| compound | space group | functional | lowest photon energy with direct absorption coefficient α_dir ≥ 1 μm⁻¹ [eV] | computed E_onset − Eg [eV] | lowest photon energy with direct absorption coefficient α_dir ≥ 10 μm⁻¹ [eV] | optical absorption coefficient for vertical transitions at a wavelength of 589 nm [per μm] | theoretical maximum power conversion efficiency of a 0.5 μm thick solar cell from direct absorption [%] |
|---|---|---|---|---|---|---|---|
| barium strontium cobalt fluoride BaSrCoF6 | P-31c | r²SCAN+U shifted to the HSE06 gap | 7.58 | 2.33 | 8.10 | 0.00 | 0.0 |
| Rb2Mo3O10 (dirubidium trimolybdate) | C2/c | r²SCAN shifted to the HSE06 gap | 4.99 | 0.08 | 5.14 | 0.00 | 0.0 |
| RbGe2N3 | Cmc21 | r²SCAN shifted to the HSE06 gap | 3.33 | 0.58 | 4.45 | 0.00 | 2.7 |
| C12H11ClN4O | P-1 | r²SCAN+rVV10 shifted to the HSE06 gap | 3.93 | 0.09 | 4.09 | 0.00 | 0.1 |
| Ba2HgO2At2 | C2/m | r²SCAN+rVV10 shifted to the HSE06 gap | 3.86 | 0.38 | 4.39 | 0.00 | 0.2 |
| copper magnesium chloride Cu2Mg3Cl8 | C2/m | r²SCAN+rVV10 shifted to the HSE06 gap | 4.86 | 0.20 | 5.39 | 0.00 | 0.0 |
| Cs3NpO4(OH)2·3H2O | C2/c | r²SCAN shifted to the HSE06 gap | 4.67 | 0.83 | 4.85 | 0.00 | 0.0 |
| C10H12ClNO3S | P-1 | r²SCAN+rVV10 shifted to the HSE06 gap | 4.84 | 0.04 | 4.86 | 0.00 | 0.0 |
| rubidium gadolinium chloride RbGdCl4 | P-1 | r²SCAN+rVV10 shifted to the HSE06 gap | 5.92 | 0.06 | 7.25 | 0.00 | 0.0 |
| C14H16O2 | P-1 | r²SCAN+rVV10 shifted to the HSE06 gap | 5.70 | 0.01 | 5.98 | 0.00 | 0.0 |
| Cs2Ca(TeO3)2 | R-3m | r²SCAN shifted to the HSE06 gap | 5.06 | 0.12 | 5.07 | 0.00 | 0.0 |
| sodium scandium chromium oxide Na4Sc3CrO8 | R-3m | r²SCAN+U shifted to the HSE06 gap | 5.29 | 0.46 | 6.12 | 0.00 | 0.0 |
| Mg2GeBr6 | P-31m | r²SCAN+rVV10 shifted to the HSE06 gap | 4.05 | 0.07 | 4.45 | 0.00 | 0.0 |
| La2Si2O7 (lanthanum pyrosilicate) | C2/m | r²SCAN shifted to the HSE06 gap | 6.80 | 0.58 | 6.96 | 0.00 | 0.0 |
| cesium potassium gallium oxide CsK4GaO4 | Pbca | r²SCAN shifted to the HSE06 gap | 4.02 | 0.15 | 4.68 | 0.00 | 0.0 |
| Mg(BF4)2 (magnesium fluoroborate) | C2/m | r²SCAN+rVV10 shifted to the HSE06 gap | 11.03 | 0.21 | 12.15 | 0.00 | 0.0 |
| MgHgBr4 | R-3m | r²SCAN+rVV10 shifted to the HSE06 gap | 3.77 | 0.52 | 4.14 | 0.00 | 0.6 |
| TlFeF6 | P-31c | r²SCAN+U shifted to the HSE06 gap | 4.89 | 0.39 | 5.25 | 0.00 | 0.0 |
| thallium protactinium chloride Tl2PaCl6 | P21/c | r²SCAN+rVV10 shifted to the HSE06 gap | 4.15 | 0.84 | 6.68 | 0.00 | 0.3 |
| potassium lithium plutonium chloride KLiPuCl5 | C2/c | r²SCAN+rVV10 shifted to the HSE06 gap | 3.84 | 0.32 | 6.22 | 0.00 | 0.5 |
| AgBS2 | I-42d | r²SCAN shifted to the HSE06 gap | 3.59 | 0.58 | 3.94 | 0.00 | 0.8 |
| C12H8CuN6O7 | C2/c | r²SCAN+rVV10 shifted to the HSE06 gap | 4.19 | 0.35 | 4.22 | 0.00 | 0.0 |
| cesium tantalum molybdenum oxide CsTaMoO6 | Imma | r²SCAN shifted to the HSE06 gap | 3.62 | 0.16 | 3.90 | 0.00 | 0.8 |
| YAlO3 (yttrium monoaluminate) | Imma | r²SCAN shifted to the HSE06 gap | 6.67 | 0.66 | 7.43 | 0.00 | 0.0 |